Within HSE, Cu2Br3Cl (space group C2/m) is found to have a theoretical band gap of 1.58 eV. bismuth copper sulfide (Bi$_{5}$CuS$_{8}$) (space group C2, No. 5) was studied in HSE, where its theoretical band gap equals 0.79 eV. Cd$_{5}$ZnSe$_{3}$STe$_{2}$ (space group Cm, No. 8) was studied in HSE, where its theoretical band gap equals 1.30 eV. In2S2Se (space group R-3m) was studied in r2SCAN+D3(BJ), where its theoretical band gap equals 0.69 eV. NaFePO$_{4}$ (space group Pnma, No. 62) was studied in HSE, where its theoretical band gap equals 4.07 eV. Within r²SCAN, yttrium indium nitride (YIn$_{2}$N$_{3}$) (space group Cmc2$_{1}$, No. 36) is found to have a theoretical band gap of 1.11 eV. Within HSE, Ce5Hf2O12 (space group C2/m) is found to have a theoretical band gap of 0.21 eV. Ga2Al3SeI9 (space group P1) was studied in HSE, where its theoretical band gap equals 4.13 eV. strontium magnesium zirconium nitride (Sr$_{2}$MgZr$_{3}$N$_{6}$) (space group C2/m, No. 12) was studied in HSE, where its theoretical band gap equals 1.53 eV. Measurements on unstrained Cu2ZnSiS4 (β) find an optical gap of 3.2 eV (powder, approximate, absorption edge of α/β mixture, diffuse reflectance). wurtz-kesterite Cu$_{2}$ZnSiS$_{4}$ (+2% uniaxial strain along [100]) was studied in HSE, where its theoretical band gap equals 2.94 eV. Ba$_{3}$B$_{2}$Se$_{6}$ (space group C2/m, No. 12) was studied in HSE, where its theoretical band gap equals 2.55 eV. ordered Hg$_{0.5}$Zn$_{0.5}$Te (space group P-4m2, No. 115) (+1.5% biaxial strain in the (001) plane) was studied in WC, where its theoretical band gap equals 0.00 eV. lanthanum magnesium phosphide (LaMg$_{3}$P$_{3}$) (space group P6$_{3}$/mmc, No. 194) was studied in r²SCAN, where its theoretical band gap equals 1.15 eV. YTi3 (space group P63/mmc) (on the lattice of YZr3) was studied in AM05, where its theoretical band gap equals 0.00 eV. CaMnSi$_{2}$O$_{6}$ (space group R-3, No. 148) was studied in LC-ωPBE, where its theoretical band gap equals 8.87 eV. Within HSE06+D3, zinc beryllium telluride (ZnBe$_{3}$Te$_{4}$) (space group Pmn2$_{1}$, No. 31) is found to have a theoretical band gap of 2.47 eV. A (1 1 0) slab of Mg$_{3}$IrAu$_{2}$ intermetallic (space group P4/mmm, No. 123) (4.4 Å film) was studied in HSE, where its theoretical band gap equals 0.00 eV. Within HISS+SOC, Pb3Sn2S4Se (space group I4mm) (remark: doubtful: the gap is so narrow that the bands may be crossed or inverted) is found to have a theoretical band gap of 0.04 eV. Within HSE, strontium gold fluoride (SrAuF$_{5}$) (space group P-1, No. 2) is found to have a theoretical band gap of 4.20 eV. Within HSE, LiLu(CN$_{2}$)$_{2}$ (space group Pbcn, No. 60) is found to have a theoretical band gap of 4.91 eV. Rb5NaAs2 (space group P63/mmc) was studied in HSE, where its theoretical band gap equals 0.41 eV. RbMo2O4 (rubidium molybdenum oxide) (space group P1) was studied in r²SCAN, where its theoretical band gap equals 0.59 eV. LiTlTc2O8 (space group C2/m) was studied in HSE, where its theoretical band gap equals 3.76 eV. Eu(SH)Br (space group P6$_{3}$mc, No. 186) was studied in HSE, where its theoretical band gap equals 2.81 eV. Within rev-vdW-DF2, CuSiS$_{3}$ (space group C2/m, No. 12) is found to have a theoretical band gap of 0.00 eV. cesium potassium copper chloride (Cs$_{2}$KCu$_{2}$Cl$_{6}$) (space group C2/m, No. 12) was studied in r2SCAN+rVV10, where its theoretical band gap equals 0.00 eV. Ca2FeO3 (space group P-3m1) was studied in PBEsol0, where its theoretical band gap equals 3.73 eV. Within evGW0@r2SCAN, ordered BCl$_{1.5}$I$_{1.5}$ (space group Pm, No. 6) (at 3 GPa) is found to have a theoretical band gap of 5.01 eV. Within TPSSh, rubidium magnesium zinc fluoride (Rb$_{2}$MgZnF$_{6}$) (space group Fm-3m, No. 225) is found to have a theoretical band gap of 7.13 eV. Mg$_{11}$Au$_{4}$In$_{9}$ intermetallic (space group Cmmm, No. 65) was studied in r²SCAN, where its theoretical band gap equals 0.00 eV. Mg5Zn3 (space group I4/mmm) was studied in r²SCAN, where its theoretical band gap equals 0.00 eV. ScTaN$_{2}$O (space group Ima2, No. 46) was studied in GGA-PBEsol, where its theoretical band gap equals 0.88 eV.